{"formula": "magnesiochromite (MgCr2O4)", "xc": "DFT (r2SCAN)", "remark": "not the ground state", "total magnetic moment per formula unit [μB]": 6.00}
{"formula": "ZnC8", "sg": "P-3m1", "xc": "r2SCAN+rVV10", "total magnetic moment per formula unit [μB]": 0.00}
{"formula": "Hf2Fe3P", "sg": "P63/mmc", "xc": "DFT (r2SCAN)", "total magnetic moment per formula unit [μB]": 0.00}
{"formula": "RbCuTe3", "sg": "P-1", "xc": "DFT (r2SCAN)", "total magnetic moment per formula unit [μB]": 0.00}
{"formula": "B3 CaO", "xc": "DFT (r2SCAN)", "total magnetic moment per formula unit [μB]": 0.00}
{"formula": "NaPdPu2S4", "sg": "No. 63", "xc": "DFT (r2SCAN)", "total magnetic moment per formula unit [μB]": 9.01}
{"formula": "MnScSb2O6", "sg": "No. 1", "xc": "r2SCAN+rVV10", "remark": "the magnetic order is undecided", "total magnetic moment per formula unit [μB]": 4.0}
{"formula": "Ti2CdN", "sg": "P-3m1", "xc": "DFT-PBEsol", "total magnetic moment per formula unit [μB]": 0.00}
{"formula": "ZnCrSi4O10", "sg": "No. 130", "xc": "LDA+U", "remark": "other calculations of this phase find no net moment", "total magnetic moment per formula unit [μB]": 4.0}
{"formula": "LuHf4N5", "sg": "No. 166", "xc": "DFT (r2SCAN)", "total magnetic moment per formula unit [μB]": 0.00}
{"formula": "CoRhCuGe", "sg": "F-43m", "xc": "DFT (r2SCAN)", "total magnetic moment per formula unit [μB]": 0.00}
{"formula": "MnFe2ZnN", "sg": "No. 123", "xc": "DFT (LDA)", "remark": "another spin order may be lower", "total magnetic moment per formula unit [μB]": 4.22}
{"formula": "V2W", "sg": "No. 69", "xc": "DFT (r2SCAN)", "total magnetic moment per formula unit [μB]": 0.00}
{"formula": "BaPbTe2", "sg": "No. 166", "xc": "HSEsol", "total magnetic moment per formula unit [μB]": 0.00}
{"formula": "Al3BP4O16", "sg": "No. 82", "xc": "DFT (r2SCAN)", "total magnetic moment per formula unit [μB]": 0.00}
{"formula": "YFeGe", "sg": "No. 139", "xc": "hybrid DFT (HSE06)", "total magnetic moment per formula unit [μB]": 1.46}